DFT results

According to r2SCAN+U+rVV10, cubic perovskite TlMnCl3 has a magnitude of m_s(Mn) with SOC of 4.42 Bohr magnetons.
According to r2SCAN+rVV10, Y4TiF16 (space group #2) has a volume of 13.4 A^3/atom.
At the r2SCAN shifted to the HSE06 gap level, SrGe4O9 (space group P321) shows an energy at which direct absorption first reaches 1 per micrometre of 5.34 eV, a calculated offset of the absorption onset above the band gap of 0.13 eV, an energy at which direct absorption first reaches 10 per micrometre of 6.20 eV, a linear absorption coefficient (direct transitions, 589 nm) of 0.00 per μm and a photovoltaic efficiency limit of a 0.5 μm film from direct optical transitions of 0.0 %.
At the r2SCAN+rVV10 level, B2H6 (space group P21/c) shows an average Bader volume of B of 3.5 Å^3 and an average Bader volume of H of 10.5 Å^3.
According to PBEsol+SOC, CaCuTeF (space group #129) has a lowest Γ-point phonon frequency excluding acoustic modes (imaginary reported as negative) of 40.88 1/cm.
At the r2SCAN level, SrPd2In2 (space group #129) shows a plasma energy of 4.90 eV, a r.m.s. Fermi speed of 6.77 ×10⁵ m/s, a bulk resistivity × electron mean free path of 14.5 ×10⁻¹⁶ Ω m², a lowest Drude plasma frequency of 3.55 eV, a maximum plasma frequency of 5.45 eV and a resistivity–mean free path product along the best axis of 11.5 ×10⁻¹⁶ Ω m².
At the r2SCAN shifted to the HSE06 gap level, K2ThRe2N6 (space group #12) shows a calculated offset of the absorption onset above the band gap of 0.57 eV, an energy at which direct absorption first reaches 10 per micrometre of 3.28 eV, a linear absorption coefficient (direct transitions, 589 nm) of 0.00 per μm and a photovoltaic efficiency limit of a 0.5 μm film from direct optical transitions of 6.4 %.
According to r2SCAN+rVV10, the 119Sn Mössbauer spectrum of BaSnSb2 (space group #140) has a δ_IS (Sn, rel. to CaSnO3 or SnO2) of 2.05 mm/s, a ΔE_Q(Sn) of 0.04 mm/s, an electric field gradient V_zz at Sn of -0.52 ×10²¹ V/m² and an electric field gradient asymmetry η at the tin nucleus of 0.00.
At the r2SCAN level, the He_i defect in Hf3Zr6Pb2C6 (space group #162) (remark: in a cell of 17 atoms) shows an E_b of one added He atom of -0.74 eV and a volume occupied by a single inserted He atom of 3.1 Å^3.
At the r2SCAN level, YF3 (space group P-3c1) shows an yttrium 4d occupation number per atom of 0.9, a VBM-referenced center of mass of the occupied Y 4d partial DOS of -2.62 eV, a fluorine 2p occupation number per atom of 5.6 and a VBM-referenced center of mass of the occupied F 2p partial DOS of -1.72 eV.
At the r2SCAN level, ZrPt2Zn (space group #59) shows a plasma energy of 4.45 eV, a r.m.s. Fermi speed of 6.06 ×10⁵ m/s, a bulk resistivity × electron mean free path of 15.9 ×10⁻¹⁶ Ω m², a lowest Drude plasma frequency of 3.69 eV, a maximum plasma frequency of 5.17 eV and a resistivity–mean free path product along the best axis of 12.0 ×10⁻¹⁶ Ω m².
According to HSE06, Mn migration by the interstitial mechanism in ZnSe (zinc-blende, charge +2, unpaired electrons: 5) (remark: this method missed its lab check) has a migration energy barrier for 3D percolation of 0.74 eV.
At the HSE06 level, Mg14TiVO16 (space group #123) shows a calculated electronic band gap of 1.79 eV.
At the r2SCAN level, Mg14NiSn (space group P-6m2) shows a volume-normalized absorption cross section of a small nanosphere in water (400–700 nm) of 6.7 μm²/μm³ and a volume-normalized absorption cross section of a small nanosphere in water (700–1350 nm) of 2.1 μm²/μm³.
According to r2SCAN, CsTcH2F8 (space group #2) has an electric field gradient V_zz at Cs of -3.82 ×10²¹ V/m², an electric field gradient asymmetry η at the cesium nucleus of 0.91, a magnitude of C_Q(Cs) of 0.317 MHz, a highest nuclear quadrupole resonance frequency of cesium of 0.062 MHz, an electric field gradient V_zz at Tc of -11.8 ×10²¹ V/m² and an electric field gradient asymmetry η at the technetium nucleus of 0.06.
At the r2SCAN level, Ca3Ag4 (space group #148) shows an average Bader volume of Ca of 14.8 Å^3 and an average Bader volume of Ag of 31.5 Å^3.
At the r2SCAN level, Ga2B3 (space group #1) shows a volume of 12.3 A^3/atom.
At the r2SCAN level, a (110)-oriented V5S4 surface (space group #87) (S termination above V) shows a magnetization integrated within the sphere around each topmost V atom of 1.58 Bohr magnetons.
At the r2SCAN level, BaRhIrO6 (space group #149) (300 K) shows a frequency below which phonons contribute 50% of κ_L of 57 1/cm and a frequency below which phonons contribute 90% of κ_L of 231 1/cm.
At the the study of a defect (r2SCAN, against HSE06's band edges) level, the Ru_Mg defect in ordered Mg0.75Cd0.25S (space group #215) shows a defect formation energy E_f (E_F at midgap, most favorable chemical potentials) of 2.53 eV.
At the r2SCAN+rVV10 level, Rb3Bi2Br3Cl6 (space group P321) shows a VBM-referenced center of mass of the occupied Br 4p partial DOS of -1.74 eV, a chlorine 3p occupation number per atom of 5.5 and a VBM-referenced center of mass of the occupied Cl 3p partial DOS of -2.00 eV.
According to HSE06, BaSrCa6Se8 (space group #44) has a density of 4.022 g/cm³, an avg. NN distance r_NN of 2.972 angstrom, a cell length a of 6.113 angstrom, a unit-cell edge length b of 6.115 angstrom, a c of 24.24 angstrom and an average bond length from Ba to its 6 closest atoms of 3.106 angstrom.
According to HSE06+SOC, InGa2As3 (space group #9) has an intrinsic σ/τ at 600 K of 0.00042 ×10¹⁸ per Ω m s and an intrinsic σ/τ at 900 K of 0.015 ×10¹⁸ per Ω m s.
At the HSE06 level, the Se_i defect in beta-NaFeO2-type LiInSe2 shows an E(+2/+1) - E_VBM of 0.47 eV, an E_CBM - E(+2/+1) of 2.19 eV, an E(+1/0) - E_VBM of 0.54 eV, a donor ionization energy (+1/0) of 2.11 eV, an E(0/−2) - E_VBM of 2.57 eV and an E_CBM - E(0/−2) of 0.09 eV.
According to r2SCAN, the N_i defect in Zr8C4O3 (space group #12) has a change in total magnetic moment of the cell on adding one N atom of 0.00 Bohr magnetons.
At the HSE06+SOC level, InAs/In0.0625Al0.625Ga0.3125Sb grown on GaSb(001) shows an electron barrier from InAs into In0.0625Al0.625Ga0.3125Sb of 1.393 eV, a hole barrier from InAs into In0.0625Al0.625Ga0.3125Sb of -0.380 eV, a calculated energy gap of InAs of 0.263 eV and a calculated energy gap of In0.0625Al0.625Ga0.3125Sb of 1.276 eV.
According to r2SCAN, TaRhIrAl (space group #119) has a N(E_F) of 0.21 per eV per atom.
At the r2SCAN level, a (10-11)-oriented YPdSn surface (space group #189) shows a surface formation energy of 1.25 J/m².
According to HSE06+SOC, electrons in CsCl-type RuSi (space group Pm-3m) has a peak τ-scaled power factor σS²/τ at 300 K of 6.0 ×10¹⁰ W/(m K² s), a peak τ-scaled power factor σS²/τ at 600 K of 13 ×10¹⁰ W/(m K² s) and a peak τ-scaled power factor σS²/τ at 900 K of 14 ×10¹⁰ W/(m K² s).
At the r2SCAN+SOC level, the neutral W_Mo defect in TaW4Mo (space group #11) (24-site supercell, all Δμ = 0 relative to the elemental phases) (remark: doubtful: it includes the strain energy of another functional's geometry) shows an energy of formation of 0.09 eV.
According to BLYP, Na2Pb2Se3 (space group #12) (remark: doubtful) has a CBM effective mass of 0.49 mₑ.
At the PBEsol level, the Na_W defect (14-fold site) in W (space group #223) (on 1 of 32 sublattice sites) shows a density of electronic states g(E) within roughly 0.4 eV on either side of the Fermi level of 0.479 states/eV per atom.